First-principles data

MnGa2O4 (space group Fd-3m) (temperature: 300, grain: 50, mass of: Ga, mass: 114.8) was studied in Boltzmann equation in PET-OMat, on a structure that the potential relaxed and DFT didn't, with Ga's mass set to 114.8, where its relative coherence contribution to the lattice thermal conductivity at room temperature (BTE, machine-learned potential, mass of one element modified) equals 5.19 %, its relative contribution of four-phonon processes to the scattering of heat-carrying modes at room temperature, from the Boltzmann transport equation with a machine-learned potential and one element's atomic mass modified equals 3.8 %, its κ-weighted median phonon MFP at room temperature with mass substitution on one element (Boltzmann transport, ML force field) equals 100.5 nm, its κL along a at room temperature (MLIP + BTE, one element's mass changed) equals 11.32 W m-1 K-1, its lattice thermal conductivity along the b axis at room temperature from the Boltzmann transport equation using a machine-learning potential with the atomic mass of one element changed equals 11.32 W m-1 K-1 and its c-axis lattice thermal conductivity κl at room temperature from Boltzmann transport with a machine-learning force field (MLFF) and a modified mass for one atomic species equals 11.32 W m-1 K-1.

indium tellurate (space group No. 136) (temperature: 300, mass of: In, mass: 70.0) was studied in Boltzmann equation in PET-MAD, on a structure that the potential relaxed and DFT didn't, with In's mass set to 70, where its relative coherence contribution to the lattice thermal conductivity at room temperature (BTE, machine-learned potential, mass of one element modified) equals 2.34 %, its relative contribution of four-phonon processes to the scattering of heat-carrying modes at room temperature, from the Boltzmann transport equation with a machine-learned potential and one element's atomic mass modified equals 9.2 %, its κ-weighted median phonon MFP at room temperature with mass substitution on one element (Boltzmann transport, ML force field) equals 67.1 nm, its κL along a at room temperature (MLIP + BTE, one element's mass changed) equals 18.80 W m-1 K-1, its lattice thermal conductivity along the b axis at room temperature from the Boltzmann transport equation using a machine-learning potential with the atomic mass of one element changed equals 18.80 W m-1 K-1 and its c-axis lattice thermal conductivity κl at room temperature from Boltzmann transport with a machine-learning force field (MLFF) and a modified mass for one atomic species equals 17.93 W m-1 K-1.